DFT results

crystal & space group & functional & result \\
\hline
Ag$_{2}$AlBS$_{4}$ & #5 & DFT (PBEsol) & volume of the conventional unit cell 289.8 Å³; number of atoms in the cell 16 \\
BiSb & #225 & DFT (PBEsol) & volume of the conventional unit cell 249.4 Å³; number of formula units Z 4 \\
MgCu$_{2}$Sb$_{2}$ & #115 & r2SCAN+rVV10 & volume of the conventional unit cell (Z = 1) 107.9 Å³; volume per atom 21.58 Å³ \\
Cd$_{2}$Mg$_{3}$S$_{2}$Te$_{3}$ & #160 & rSCAN & volume of the conventional unit cell (hexagonal axes) 898.0 Å³; number of formula units Z 3; volume per atom 29.93 Å³ \\
AuScCl$_{4}$ & #12 & PBE+D3(BJ) & volume of the conventional unit cell (12 atoms) 312.9 Å³ \\
Pd$_{7}$Cd$_{4}$Ga$_{6}$ & #229 & r2SCAN meta-GGA & volume of the conventional unit cell 564.1 Å³; number of formula units Z 2 \\
Cu$_{2}$TlAlSe$_{3}$S & #1 & DFT (PBEsol) & volume of the conventional unit cell 178.1 Å³; number of atoms in the cell 8 \\
InGaSe$_{3}$ & #9 & r2SCAN meta-GGA & volume of the conventional unit cell 550.8 Å³; number of atoms in the cell 20; volume per atom 27.54 Å³ \\
3R-CaSi$_{2}$ & #166 & r2SCAN meta-GGA & volume of the conventional unit cell (hexagonal axes, 9 atoms) 201.2 Å³; volume per atom 22.36 Å³ \\
VPtSe4 & C2/m & r2SCAN+D3(BJ) & volume of the conventional unit cell 504.0 Å³; number of atoms in the cell 24 \\
Y$_{3}$ZrIr$_{2}$Rh$_{2}$ & #99 & r2SCAN meta-GGA & volume of the conventional unit cell (Z = 1) 155.8 Å³ \\
Hf$_{3}$Ta$_{3}$Sn$_{2}$C$_{4}$ & #164 & r2SCAN meta-GGA & volume of the conventional unit cell (Z = 1) 177.2 Å³ \\